Calculations on CaAlO(BO3) (Ccc2) (calculated at 600 K) with r²SCAN yield an intragranular κ_lat along the a axis (grain size 100 nm) of 1.8 W m⁻¹ K⁻¹, a lattice thermal conductivity along the b axis within a single 100 nm grain of 1.4 W m⁻¹ K⁻¹ and a κ_L ∥ c (within one 100 nm grain) of 2.6 W m⁻¹ K⁻¹.
Calculations on BiSnBS4 (P21) (calculated at 300 K) with r²SCAN+rVV10 yield an intragranular κ_lat along the a axis (grain size 100 nm) of 0.48 W m⁻¹ K⁻¹, a lattice thermal conductivity along the b axis within a single 100 nm grain of 1.2 W m⁻¹ K⁻¹ and a κ_L ∥ c (within one 100 nm grain) of 0.38 W m⁻¹ K⁻¹.
With r²SCAN, we obtain for BeAs2 (C2/c) (calculated at 600 K) an intragranular κ_lat along the a axis (grain size 100 nm) of 9.6 W m⁻¹ K⁻¹, a lattice thermal conductivity along the b axis within a single 100 nm grain of 8.8 W m⁻¹ K⁻¹ and a κ_L ∥ c (within one 100 nm grain) of 6.5 W m⁻¹ K⁻¹.
Calculations on UMoO5 (Pcca) (calculated at 300 K) with r²SCAN+U yield an intragranular κ_lat along the a axis (grain size 100 nm) of 4.4 W m⁻¹ K⁻¹, a lattice thermal conductivity along the b axis within a single 100 nm grain of 7.4 W m⁻¹ K⁻¹ and a κ_L ∥ c (within one 100 nm grain) of 3.2 W m⁻¹ K⁻¹.
With r²SCAN, we obtain for Cu2Al6O5(BO3)4 (Cm) (calculated at 300 K) an intragranular κ_lat along the a axis (grain size 100 nm) of 1.7 W m⁻¹ K⁻¹, a lattice thermal conductivity along the b axis within a single 100 nm grain of 2.8 W m⁻¹ K⁻¹ and a κ_L ∥ c (within one 100 nm grain) of 1.7 W m⁻¹ K⁻¹.
With r²SCAN+U, we obtain for CoPt3O6 (Cmmm) (calculated at 600 K) an intragranular κ_lat along the a axis (grain size 100 nm) of 7.0 W m⁻¹ K⁻¹, a lattice thermal conductivity along the b axis within a single 100 nm grain of 6.4 W m⁻¹ K⁻¹ and a κ_L ∥ c (within one 100 nm grain) of 11 W m⁻¹ K⁻¹.
Calculations on CsTe2O6 (R-3m) (calculated at 300 K) with r²SCAN yield an intragranular κ_lat along the a axis (grain size 100 nm) of 2.1 W m⁻¹ K⁻¹, a lattice thermal conductivity along the b axis within a single 100 nm grain of 2.1 W m⁻¹ K⁻¹ and a κ_L ∥ c (within one 100 nm grain) of 1.9 W m⁻¹ K⁻¹.
Calculations on Ba3MnTi2O9 (P63mc) (calculated at 600 K) with r²SCAN+U yield an intragranular κ_lat along the a axis (grain size 100 nm) of 2.2 W m⁻¹ K⁻¹, a lattice thermal conductivity along the b axis within a single 100 nm grain of 2.2 W m⁻¹ K⁻¹ and a κ_L ∥ c (within one 100 nm grain) of 2.3 W m⁻¹ K⁻¹.
Calculations on Bi3Se4Br (C2/m) (calculated at 300 K) with r²SCAN+rVV10 yield an intragranular κ_lat along the a axis (grain size 100 nm) of 0.42 W m⁻¹ K⁻¹, a lattice thermal conductivity along the b axis within a single 100 nm grain of 1.2 W m⁻¹ K⁻¹ and a κ_L ∥ c (within one 100 nm grain) of 0.49 W m⁻¹ K⁻¹.
Calculations on Ga2Te3 (I41md) (calculated at 600 K) with r²SCAN+rVV10 yield an intragranular κ_lat along the a axis (grain size 100 nm) of 0.54 W m⁻¹ K⁻¹, a lattice thermal conductivity along the b axis within a single 100 nm grain of 0.54 W m⁻¹ K⁻¹ and a κ_L ∥ c (within one 100 nm grain) of 0.41 W m⁻¹ K⁻¹.
Calculations on AuInO2 (R-3m) (calculated at 600 K) with r²SCAN yield an intragranular κ_lat along the a axis (grain size 100 nm) of 6.0 W m⁻¹ K⁻¹, a lattice thermal conductivity along the b axis within a single 100 nm grain of 6.0 W m⁻¹ K⁻¹ and a κ_L ∥ c (within one 100 nm grain) of 9.1 W m⁻¹ K⁻¹.
Calculations on Cs2U2O7 (C2/m) (calculated at 300 K) with r²SCAN yield an intragranular κ_lat along the a axis (grain size 100 nm) of 1.6 W m⁻¹ K⁻¹, a lattice thermal conductivity along the b axis within a single 100 nm grain of 1.7 W m⁻¹ K⁻¹ and a κ_L ∥ c (within one 100 nm grain) of 0.81 W m⁻¹ K⁻¹.